DFT results

HfZrTiNiPd3As4 (Pm) was studied in r²SCAN, where its number of 5d electrons per hafnium atom in filled states equals 3.0, its normalized first moment of the occupied Hf 5d projected density of states about EF equals -3.17 eV, its number of 4d electrons per zirconium atom in filled states equals 3.1, its normalized first moment of the occupied Zr 4d projected density of states about EF equals -2.99 eV, its number of 3d electrons per titanium atom in filled states equals 2.9 and its normalized first moment of the occupied Ti 3d projected density of states about EF equals -2.28 eV.
MgScAu2 (P63/mmc) was studied in r²SCAN, where its E_form equals -0.74 eV atom⁻¹.
Within r²SCAN, the Pt-Ag compound PtAg (Pmmn) is found to have a calculated band gap of 0.00 eV.
the Hf-W-Cr compound Hf4WCr (P4/mmm) was studied in BLYP, where its net magnetic moment μ equals 0.24 μB per atom.